B6P2AsSb3 (P3m1)
functional: GGA-PBEsol
remark: without LO-TO splitting
highest phonon wavenumber at q = 0 (without LO–TO splitting): 748 1/cm

Cs2NaNdBr6 (cesium sodium neodymium bromide) (No. 225)
functional: r²SCAN+rVV10
electron effective mass m*: 1.60 mₑ

Mg(0001)–1L WSSe (S side down) interface
functional: r²SCAN+rVV10 with HSE06 band edges
remark: this method failed a lab check: a barrier's change between two contacts, against spectra
n-type Schottky barrier height: 0.339 eV
p-type Schottky barrier height: 1.59 eV

Ti2CoIr2CuGa2 (P-4m2)
functional: r²SCAN
single-crystal elastic constant C11: 323 GPa
single-crystal elastic constant C12: 104 GPa
single-crystal elastic constant C13: 180 GPa
single-crystal elastic constant C33: 244 GPa
single-crystal elastic constant C44: 110 GPa
single-crystal elastic constant C66: 33.6 GPa